Simulation summary

1. In0.4375Ga0.5625Sb/InAs0.6875Sb0.3125 grown on InAs0.625Sb0.375(001): HSE06 with spin–orbit coupling (remark: a layer has next to no gap) conduction band offset of InAs0.6875Sb0.3125 with respect to In0.4375Ga0.5625Sb -0.593 eV, valence band offset of In0.4375Ga0.5625Sb with respect to InAs0.6875Sb0.3125 0.303 eV, computed E_g(In0.4375Ga0.5625Sb) 0.258 eV, computed E_g(InAs0.6875Sb0.3125) -0.032 eV
2. In0.625Al0.0625Ga0.3125P/GaAs0.5625P0.4375 grown on GaAs(001): HSE06 with spin–orbit coupling conduction band offset of GaAs0.5625P0.4375 with respect to In0.625Al0.0625Ga0.3125P 0.156 eV, valence band offset of In0.625Al0.0625Ga0.3125P with respect to GaAs0.5625P0.4375 -0.321 eV, computed E_g(In0.625Al0.0625Ga0.3125P) 1.837 eV, computed E_g(GaAs0.5625P0.4375) 1.672 eV
3. In0.1875Al0.8125As0.1875Sb0.8125/AlAs0.0625Sb0.9375 on GaSb(001): HSE06 with spin–orbit coupling conduction band offset of AlAs0.0625Sb0.9375 with respect to In0.1875Al0.8125As0.1875Sb0.8125 0.00300 eV, valence band offset of In0.1875Al0.8125As0.1875Sb0.8125 with respect to AlAs0.0625Sb0.9375 0.0419 eV, computed E_g(In0.1875Al0.8125As0.1875Sb0.8125) 1.46 eV, computed E_g(AlAs0.0625Sb0.9375) 1.50 eV
4. zinc selenide/Zn0.4375Mg0.5625S0.6875Te0.3125 grown on Zn0.4375Mg0.5625S0.6875Te0.3125(110): HSE06 with spin–orbit coupling conduction band offset of Zn0.4375Mg0.5625S0.6875Te0.3125 with respect to ZnSe 0.434 eV, valence band offset of ZnSe with respect to Zn0.4375Mg0.5625S0.6875Te0.3125 -0.0392 eV, computed E_g(ZnSe) 2.09 eV, computed E_g(Zn0.4375Mg0.5625S0.6875Te0.3125) 2.48 eV
5. AgNb0.75Sb0.25O3/calcium hafnate grown on SrTiO3(001): a dielectric-dependent hybrid with spin–orbit coupling (remark: this method failed a lab check: barrier for electrons) conduction band offset of CaHfO3 with respect to AgNb0.75Sb0.25O3 3.256 eV
6. β-Al1.25In0.25Ga0.5O3/β-AlGaO3 grown on β-Ga2O3(010): a dielectric-dependent hybrid with spin–orbit coupling conduction band offset of β-AlGaO3 with respect to β-Al1.25In0.25Ga0.5O3 0.315 eV, computed E_g(β-Al1.25In0.25Ga0.5O3) 5.919 eV, computed E_g(β-AlGaO3) 6.116 eV
7. GaAs0.1875P0.8125/Al0.25Ga0.75As0.8125P0.1875 on GaAs(001): HSE06 with spin–orbit coupling conduction band offset of Al0.25Ga0.75As0.8125P0.1875 with respect to GaAs0.1875P0.8125 0.153 eV, valence band offset of GaAs0.1875P0.8125 with respect to Al0.25Ga0.75As0.8125P0.1875 -0.0195 eV, computed E_g(GaAs0.1875P0.8125) 1.63 eV, computed E_g(Al0.25Ga0.75As0.8125P0.1875) 1.77 eV
8. In0.375Ga0.625As0.0625Sb0.9375/In0.4375Al0.5625As0.6875Sb0.3125 grown on In0.125Al0.875Sb(001): HSE06 with spin–orbit coupling conduction band offset of In0.4375Al0.5625As0.6875Sb0.3125 with respect to In0.375Ga0.625As0.0625Sb0.9375 0.123 eV, valence band offset of In0.375Ga0.625As0.0625Sb0.9375 with respect to In0.4375Al0.5625As0.6875Sb0.3125 0.429 eV, computed E_g(In0.375Ga0.625As0.0625Sb0.9375) 0.246 eV, computed E_g(In0.4375Al0.5625As0.6875Sb0.3125) 0.799 eV
9. strontium hafnate/BaHf0.75Ti0.25O3 grown on BaHf0.75Ti0.25O3(001): a dielectric-dependent hybrid with spin–orbit coupling (remark: this method failed a lab check: barrier for electrons) conduction band offset of BaHf0.75Ti0.25O3 with respect to SrHfO3 -1.670 eV
10. In0.625Al0.375P/In0.6875Al0.1875Ga0.125P grown on In0.625Al0.375P(001): HSE06 with spin–orbit coupling conduction band offset of In0.6875Al0.1875Ga0.125P with respect to In0.625Al0.375P -0.196 eV, valence band offset of In0.625Al0.375P with respect to In0.6875Al0.1875Ga0.125P -0.114 eV, computed E_g(In0.625Al0.375P) 2.241 eV, computed E_g(In0.6875Al0.1875Ga0.125P) 1.931 eV
11. lanthanum aluminate/sodium tantalate grown on LaAlO3(001): a dielectric-dependent hybrid with spin–orbit coupling (remark: this method failed a lab check: barrier for electrons) conduction band offset of NaTaO3 with respect to LaAlO3 -1.487 eV
12. Zn0.875Cd0.125Se/germanium grown on GaAs(110): HSE06 with spin–orbit coupling (remark: this method failed a lab check: barrier for electrons) conduction band offset of Ge with respect to Zn0.875Cd0.125Se 0.031 eV